Simulation summary

Task: estimate the HSE06 with spin–orbit coupling result for BaAu2GeTe4 in I222, #23.
Answer: n_i(300 K) 1.1e+18 cm^-3, n_i(600 K) 7.3e+18 cm^-3 and n_i(900 K) 1.8e+19 cm^-3

Q: What does r2SCAN with spin–orbit coupling give for BiCuMo2O8 in P1, #1 (remark: The undoped crystal's own electrons and holes change the coefficient by 10 μV/K or more up to 10¹⁸ per cm³ at 600 K and up to 10²⁰ at 900 K, and the second set's often at heavier doping and lower temperature too. Those values, of which some even have their sign reversed, hang on the gap, and on giving electrons and holes the same relaxation time. r2SCAN usually makes a gap too narrow. HSE06 gives these bands a gap of 1.65 eV; The holes are so heavy that they may hop rather than move in bands, which the calculation assumes)?
A: The n_i(600 K) is 1.7e+17 cm^-3 and the n_i(900 K) is 5.7e+18 cm^-3.

Q: What does r2SCAN with spin–orbit coupling give for ordered W0.75Mo0.25S2 in P-6m2, #187 (remark: The undoped crystal's own electrons and holes change the coefficient by 10 μV/K or more up to 10¹⁸ per cm³ at 900 K, and the second set's often at heavier doping and lower temperature too. Those values hang on the gap, and on giving electrons and holes the same relaxation time. r2SCAN usually makes a gap too narrow)?
A: The n_i(600 K) is 8.6e+15 cm^-3 and the n_i(900 K) is 3.5e+17 cm^-3.

Q: What does r2SCAN with spin–orbit coupling give for LiSrN in P4_2/mmc, #131 (remark: The undoped crystal's own electrons and holes change the coefficient by 10 μV/K or more up to 10¹⁸ per cm³ at 600 K and up to 10¹⁹ at 900 K, and the second set's often at heavier doping and lower temperature too. Those values, of which some even have their sign reversed, hang on the gap, and on giving electrons and holes the same relaxation time. r2SCAN usually makes a gap too narrow. HSE06 gives these bands a gap of 1.14 eV)?
A: The n_i(600 K) is 1.1e+17 cm^-3 and the n_i(900 K) is 1.6e+18 cm^-3.

Q: What does r2SCAN with spin–orbit coupling give for AIS (AgInS2) in R-3m, #166 (remark: The undoped crystal's own electrons and holes change the coefficient by 10 μV/K or more up to 10¹⁹ per cm³ at 600 K and up to 10²⁰ at 900 K, and the second set's often at heavier doping and lower temperature too. Those values, of which some even have their sign reversed, hang on the gap, and on giving electrons and holes the same relaxation time. r2SCAN usually makes a gap too narrow. HSE06 gives these bands a gap of 0.90 eV)?
A: The n_i(300 K) is 4.1e+16 cm^-3, the n_i(600 K) is 4.5e+18 cm^-3 and the n_i(900 K) is 2.6e+19 cm^-3.

Q: What does r2SCAN with spin–orbit coupling give for BaSiTe3 in P-1 (remark: The undoped crystal's own electrons and holes change the coefficient by 10 μV/K or more up to 10¹⁸ per cm³ at 900 K, and the second set's often at heavier doping and lower temperature too. Those values hang on the gap, and on giving electrons and holes the same relaxation time. r2SCAN usually makes a gap too narrow. HSE06 gives these bands a gap of 1.43 eV)?
A: The n_i(600 K) is 3.6e+15 cm^-3 and the n_i(900 K) is 2.7e+17 cm^-3.

Q: What does r2SCAN with spin–orbit coupling give for CuIn3Sb2Te2 in P-4m2, #115 (remark: The undoped crystal's own electrons and holes change the coefficient by 10 μV/K or more up to 10¹⁹ per cm³ at 300 K, up to 10¹⁹ at 600 K and up to 10²⁰ at 900 K, and the second set's often at heavier doping and lower temperature too. Those values, of which some even have their sign reversed, hang on the gap, and on giving electrons and holes the same relaxation time. r2SCAN usually makes a gap too narrow)?
A: The n_i(300 K) is 4.1e+17 cm^-3, the n_i(600 K) is 2.3e+18 cm^-3 and the n_i(900 K) is 8e+18 cm^-3.

Task: estimate the HSE06 with spin–orbit coupling result for Cu2CdGeSeS3 in Cm, #8.
Answer: n_i(900 K) 6.6e+15 cm^-3

Q: What does r2SCAN with spin–orbit coupling give for NbS2Br2 in P-1, #2?
A: The n_i(900 K) is 1.6e+16 cm^-3.

Task: estimate the HSE06 with spin–orbit coupling result for Zn2Sn2SbAs3 in C2, #5.
Answer: n_i(300 K) 1.2e+14 cm^-3, n_i(600 K) 4.1e+16 cm^-3 and n_i(900 K) 4.6e+17 cm^-3

Q: What does r2SCAN with spin–orbit coupling give for BiSnBS4 in P21?
A: The n_i(900 K) is 3.8e+16 cm^-3.

Q: What does HSE06 with spin–orbit coupling give for WMoSeS3 in P3m1, #156?
A: The n_i(600 K) is 1.8e+15 cm^-3 and the n_i(900 K) is 1.1e+17 cm^-3.

Q: What does HSE06 with spin–orbit coupling give for Sr3BiAs in Pmmn, #59?
A: The n_i(600 K) is 5.3e+15 cm^-3 and the n_i(900 K) is 2.8e+17 cm^-3.

Task: estimate the r2SCAN with spin–orbit coupling result for ZrNb3O6 in R-3, #148 (remark: The undoped crystal's own electrons and holes change the coefficient by 10 μV/K or more up to 10¹⁸ per cm³ at 900 K, and the second set's often at heavier doping and lower temperature too. Those values hang on the gap, and on giving electrons and holes the same relaxation time. r2SCAN usually makes a gap too narrow. HSE06 gives these bands a gap of 1.93 eV).
Answer: n_i(600 K) 5.8e+15 cm^-3 and n_i(900 K) 5.1e+17 cm^-3

Q: What does HSE06 with spin–orbit coupling give for ZnWN2 in P6_3mc, #186?
A: The n_i(300 K) is 1.6e+16 cm^-3, the n_i(600 K) is 1.4e+18 cm^-3 and the n_i(900 K) is 8.6e+18 cm^-3.

Q: What does HSE06 with spin–orbit coupling give for Bi4O4Se3 in Amm2, #38?
A: The n_i(600 K) is 7.7e+16 cm^-3 and the n_i(900 K) is 1.4e+18 cm^-3.

Task: estimate the r2SCAN with spin–orbit coupling result for CaAuSb in P6_3/mmc, #194 (remark: The undoped crystal's own electrons and holes change the coefficient by 10 μV/K or more up to 10²⁰ per cm³ at 300 K, up to 10²⁰ at 600 K and up to 10²⁰ at 900 K, and the second set's often at heavier doping and lower temperature too. Those values, of which some even have their sign reversed, hang on the overlap, and on giving electrons and holes the same relaxation time. r2SCAN can close a real gap).
Answer: n_i(300 K) 3.3e+19 cm^-3, n_i(600 K) 5.7e+19 cm^-3 and n_i(900 K) 1e+20 cm^-3

Task: estimate the r2SCAN with spin–orbit coupling result for Hf2FePdSb2 in I-42d, #122 (remark: The undoped crystal's own electrons and holes change the coefficient by 10 μV/K or more up to 10¹⁹ per cm³ at 900 K, and the second set's often at heavier doping and lower temperature too. Those values hang on the gap, and on giving electrons and holes the same relaxation time. HSE06 gives these bands a gap of 1.20 eV).
Answer: n_i(600 K) 3.7e+16 cm^-3 and n_i(900 K) 1.6e+18 cm^-3

Task: estimate the HSE06 with spin–orbit coupling result for Ta3S5 in P1, #1.
Answer: n_i(300 K) 2.7e+19 cm^-3, n_i(600 K) 6.4e+19 cm^-3 and n_i(900 K) 1.2e+20 cm^-3